Computed values

formula, symmetry, theory, remark, real part of the refractive index, birefringence, measured
tetragonal Li2B4O7, "I4_1cd, no. 110", RPBE, "it relaxed far from the starting structure; of the electrons alone, at long wavelengths", 1.57, 0.0547, "refractive index 1.5422 (at 1100 nm, along c, 293 K), size of the birefringence 0.055 (at 1014 nm)"
Ca2CrVO6, P21/c, "HSE06, on the structure from r²SCAN+U, of the electrons alone, at long wavelengths", -, 2.471, 0.031, -
eskolaite (Cr2O3), -, HSE06+D3, "of the electrons alone, at long wavelengths", 2.29, 0.0407, "refractive index 2.5 (at 589.3 nm, 293 K)"
orthorhombic AgAu4I4Cl, "I2_12_12_1, no. 24", "HSEsol, of the electrons alone, at long wavelengths", -, 2.067, 0.345, -
chalcocyanite (CuSO4), -, PBE+D3, "of the electrons alone, at long wavelengths", 2.70, 0.296, "refractive index 1.733 (chalcocyanite, at 589 nm)"